Computed values

According to r2SCAN with HSE06 band edges, La substituting for Sr in strontium yttrate (Cmcm, no. 63) (at the defect's most favorable μ limit) has a formation energy in the +1 charge state with the Fermi level at the valence band maximum of -4.28 eV and a formation energy in the 0 charge state with the Fermi level at the valence band maximum of 0.39 eV. According to r2SCAN meta-GGA, neutral antisite Ge on the W sublattice (next to 3 Ge and 7 Si) in Ge1 Mo2 Si9 W3 (Fmm2, no. 42) (45-atom supercell, elemental reference states) has a formation energy of 5.60 eV. At the r2SCAN+U level, Mo1 O4 P1 (Cmcm, no. 63) (for T = 300 K) shows a phonon thermal conductivity in the a direction inside one 100 nm grain of 16 W/(m·K), an intragrain lattice thermal conductivity along b for a grain size of 100 nm of 8.4 W/(m·K) and a lattice thermal conductivity along the c axis within a single 100 nm grain of 12 W/(m·K). At the r2SCAN+U shifted to the HSE06 gap level, Mg1 O6 Si2 V1 (C2/c, no. 15) shows a RI at 589 nm (vibration direction 17° from b) of 1.70, an index of refraction at 589 nm along a principal axis tilted 32° from a of 1.70 and a refractive index at 589 nm at 49° to the c axis of 1.74. According to r2SCAN+U, As1 Mn1 O8 Y2 (I4̄m2, no. 119) (for T = 600 K) has a 50% quantile of the κL-weighted phonon frequency distribution for a 100 nm grain size of 88 1/cm and a 90% quantile of the κL-weighted phonon frequency distribution for a 100 nm grain size of 211 1/cm. At the r2SCAN meta-GGA level, L10 TiGa (P4/mmm, no. 123) shows an interband imaginary permittivity ε″ at 0.5 eV of 21, an interband imaginary permittivity ε″ at 0.75 eV of 19, an interband imaginary permittivity ε″ at 1 eV of 16, an interband imaginary permittivity ε″ at 1.25 eV of 22, an interband imaginary permittivity ε″ at 1.5 eV of 20 and an interband imaginary permittivity ε″ at 2 eV of 17. According to HSE06 hybrid DFT, Ag1 Al2 Au1 S4 (P3m1, no. 156) ((2,2) superlattice) has a formation energy per atom of -0.75 eV/atom. According to r2SCAN+rVV10 and r2SCAN, ordered CdTe₀.₅S₀.₅ (P3m1, no. 156) has an electron polaron coupling constant α of 0.391, a conduction-band polaron binding energy of 11 meV, a polaron mass for electrons of 0.12 mₑ, a hole Fröhlich coupling constant of 0.913, a hole-polaron binding energy Eb of 26 meV and a hole polaron effective mass of 0.83 mₑ. According to r2SCAN meta-GGA, C1 Hf2 N4 (P3̄m1, no. 164) has a bulk modulus K of 179 GPa. At the HSEsol level, iridium monoboride (F4̄3m, no. 216) shows a calculated Eg of 0.53 eV. According to r2SCAN meta-GGA, the (101) facet of Ga2 S1 Si1 (I4̄2d, no. 122) has a γ_surf of 0.83 J/m2. At the r2SCAN meta-GGA level, Pt3 Sn1 Sr2 (R3̄m, no. 166) shows a distance between the nearest platinum and tin atoms of 2.77 Å and a distance between the nearest strontium and platinum atoms of 3.24 Å. According to B3LYP, Ga3 Sc5 (P6₃/mcm, no. 193) has a magnetic moment of 0.00 Bohr magnetons per atom. According to DFT (PBEsol), Nb2 Pd1 Pt1 (I4/mmm, no. 139) (constrained to the Nb₂PtNi lattice) has a basal-plane resistivity due to electron-phonon scattering at room temperature of 8.432 μΩ·cm, a ρph(300 K) along c of 8.035 μΩ·cm, an e-ph coupling constant of 0.328 and an electron mean free path (EMFP) at room temperature of 10.03 nm. According to r2SCAN meta-GGA, As6 Ca3 Y1 Zr2 (C2/m, no. 12) has a DOS at the Fermi level of 0.23 per eV per atom. At the r2SCAN+rVV10 with HSE06 band edges level, a film of rhombohedral Ni₃Se₂(101̄1) on hexagonal CdS(101̄0) (remark: this method failed a lab check: a barrier's change between two metals on one substrate) shows a barrier height ΦBn of 0.61 eV and a barrier height ΦBp of 1.58 eV.